SiCO4 (C222_1) by TM → direction-averaged hole mass m_h (harmonic mean) 1.901 m₀, enthalpy of mixing ΔH_mix from the P41212 end members SiO2 and CO2 8.131 meV per atom
Mg3Hg2ZnTe6 (P3m1) by vdW-DF2 → calculated width of the largest electronic gap close to E_F 0.388 eV, calculated energy gap between occupied and unoccupied states 0.388 eV
MnGeTeO6 (P-31c) by r2SCAN+U → energy above the convex hull 0.0 meV per atom, density 5.71 g/cm³, SOC-corrected formation energy -1.659 eV atom⁻¹
cassiterite (stannic oxide), uniaxial [110] strain of +0.8% by BEEF-vdW → softest optical mode frequency at q = 0 (negative if unstable) 113.8 cm⁻¹
Ru2Zn6Ge (C2/m) by DFT (r2SCAN) → wavelength of the dip in R(λ) 400 nm, reflectance R(λ_dip) 45 %
Ag2O3 (Fdd2) by DFT (r2SCAN) → incompressibility 95 GPa
Zn8SeTe7 (P3m1), -3% equibiaxial strain in (10-10), other strain components zero by PET-OMAD-S (machine-learned potential) → softest optical mode frequency at q = 0 (negative if unstable) 18.98 cm⁻¹
Ba2CeCu2Te5 (C2/m) by r2SCAN+rVV10 → Fermi-level DOS projected onto Ba 5d orbitals (per eV per Ba atom) 0.090, Fermi-level DOS projected onto Ce 5d orbitals (per eV per Ce atom) 0.12, Fermi-level DOS projected onto Ce 4f orbitals (per eV per Ce atom) 3.82, Fermi-level DOS projected onto Cu 3d orbitals (per eV per Cu atom) 0.39, Fermi-level DOS projected onto Te 5s orbitals (per eV per Te atom) 0.006, Fermi-level DOS projected onto Te 5p orbitals (per eV per Te atom) 0.44
YZrSi (P4/nmm) by DFT (r2SCAN) → electric field gradient V_zz at Y -4.73 ×10²¹ V/m², asymmetry parameter of the electric field gradient at Y 0.00, electric field gradient V_zz at Zr -3.57 ×10²¹ V/m², asymmetry parameter of the electric field gradient at Zr 0.00, abs(C_Q) for Zr 15.2 MHz, highest NQR transition frequency for Zr 4.56 MHz
CrMoP2 (P-3m1), superlattice period 3 + 3 by DFT (r2SCAN) → mean atomic volume 13 Å³ per atom
K4CdAs2 (R-3m) by hybrid DFT (HSE06) → high-frequency dielectric constant 4.63, refr. index 2.15, birefringence Δn 0.376, below-gap reflectance 0.134, electronic polarizability 34.4 Å³ per formula unit
indium monoselenide (InSe) (I4/mcm) by r2SCAN+rVV10 → nearest-neighbour bond length d(In–Se) 2.62 angstrom, NN In–In separation 3.39 angstrom
Ba2RuIrGe2 (P-4m2) by r2SCAN+rVV10 → product of resistivity and electron mean free path along the least favourable axis 27.5 ×10⁻¹⁶ Ω m²
interstitial O at the sevenfold CoSi2(001)/Si(001) interface, 1.69×10¹⁴ atoms/cm² by hybrid DFT (HSE06) (remark: another sort of site lies lower; a lone dopant may differ; an idealized interface; the same calculation in r2SCAN failed its lab check) → electron Schottky barrier height 0.72 eV, Schottky barrier height to p-type material, φ_Bp 0.43 eV
CdMnSe2 (Cm) by DFT (LDA) → largest single-site spin moment (m_max) 4.103 μ_B
Ge2SeS (R3m) by HSE06 with spin–orbit coupling → intrinsic conductivity per unit relaxation time (σ/τ) at T = 300 K 1.2e-05 ×10¹⁸ per Ω m s, intrinsic conductivity per unit relaxation time (σ/τ) at T = 600 K 0.018 ×10¹⁸ per Ω m s, intrinsic conductivity per unit relaxation time (σ/τ) at T = 900 K 0.25 ×10¹⁸ per Ω m s
Li5Hg3 (Cmmm) by DFT (r2SCAN) → interband contribution to ε_2 at 3 eV 1.8, interband contribution to ε_2 at 5 eV 1.5
K2AgNpCl8 (P2/m) by r2SCAN+U → magnetisation μ_0M 0.062 T
BiNiSc2O6 (R3) by r2SCAN+U → per-atom electron population of the occupied Bi(6s) states 1.5, occupied Bi 6s band centre relative to the VBM -8.75 eV, per-atom electron population of the occupied Bi(6p) states 1.2, occupied Bi 6p band centre relative to the VBM -4.67 eV, per-atom electron population of the occupied Ni(3d) states 8.2, occupied Ni 3d band centre relative to the VBM -3.28 eV
K3Ta2MoO9 (C2/m) by r2SCAN+U → electric field gradient V_zz at Ta 18.5 ×10²¹ V/m², asymmetry parameter of the electric field gradient at Ta 0.03, abs(C_Q) for Ta 1420 MHz, highest NQR transition frequency for Ta 304 MHz, electric field gradient V_zz at Mo 0.51 ×10²¹ V/m², asymmetry parameter of the electric field gradient at Mo 0.63
MnPt2O6 (P-31m) by DFT (r2SCAN) → electric field gradient V_zz at Mn 0.74 ×10²¹ V/m², asymmetry parameter of the electric field gradient at Mn 0.01, abs(C_Q) for Mn 5.93 MHz, highest NQR transition frequency for Mn 1.78 MHz, electric field gradient V_zz at O -15.5 ×10²¹ V/m², asymmetry parameter of the electric field gradient at O 0.17
Ni4PdAlAs (P4/mmm) by DFT (r2SCAN) → CIE L* 83, a* (CIELAB colour) 2, CIELAB b* (+ yellow, − blue) 5, CIELAB chroma 5
Cs4BaU3S12 (Im-3m) by r2SCAN+rVV10 → cohesive energy (E_coh) 4.57 eV atom⁻¹, density 4.85 g/cm³, SOC-corrected formation energy -1.571 eV atom⁻¹
InAl3As4 (P-43m), uniaxial [001] strain of -1.6% by DFT (r2SCAN) → softest optical mode frequency at q = 0 (negative if unstable) 74.97 cm⁻¹, average lattice thermal conductivity at 300 K 31.10 W m⁻¹ K⁻¹, κ_lat ⊥ c at 300 K 31.51 W m⁻¹ K⁻¹, phonon thermal conductivity along the c-axis at 300 K 30.27 W m⁻¹ K⁻¹, direction-averaged lattice contribution to the thermal conductivity at 300 K with every element isotopically pure 31.18 W m⁻¹ K⁻¹
PbSnSSe (Cm) by r2SCAN0 → mean atomic volume 28 Å³ per atom
aluminium phosphate (AlPO4) (P2_1) by DFT (r2SCAN) (remark: signs depend on the cell's orientation) → piezoelectric constant e34 0.10 C/m2, piezoelectric constant e36 0.10 C/m2
NaCuIn2Se4 (I-4) by r2SCAN+rVV10 shifted to the HSE06 gap → n_o(589 nm) 2.91, real part of the refractive index for E ∥ c at 589 nm 2.75
Sc2Pd9Te (P4/mmm) by DFT (r2SCAN) → unscreened Drude plasma frequency ħω_p 3.08 eV, smallest principal Drude plasma energy ħω_p 2.03 eV, absorptance averaged over the solar spectrum in the opaque limit 44 %, visible transmittance T_vis at a film thickness of 10 nm 16 %, width of the hyperbolic region 0.00 eV, average imaginary part of the interband relative permittivity (800–2500 nm) 33
Ba2SeS (R-3m), N on Se's site, in the growth that favours it most by r2SCAN+rVV10 with HSE06 band edges → formation energy (E_F = E_g/2) 1.61 eV
CuFeO(PO4) (Pnma), at 600 kelvin by r2SCAN+U → lattice thermal conductivity κ_L 2.7 W m⁻¹ K⁻¹, κ_L (isotopically pure) 2.7 W m⁻¹ K⁻¹, κ_ph with boundary scattering for 100 nm grains 2.3 W m⁻¹ K⁻¹, lattice thermal diffusivity 0.79 mm²/s, isochoric heat capacity Cv 3.38 MJ/(m³ K), heat-capacity-weighted anharmonic phonon linewidth as a percentage of frequency 4.3
SrYZn10 (Pmmm) by DFT (r2SCAN) → shear modulus μ 47.3 GPa, modulus of elasticity in tension 118 GPa, Poisson's ratio ν 0.25, density 6.63 g/cm³, hydrostatic bulk modulus 76.6 GPa, universal anisotropy 0.28
Cs2TiNb6O18 (P-3m1) by DFT (r2SCAN) → m_e* (∥ ab) 1.8 m₀, m_e*[001] 0.98 m₀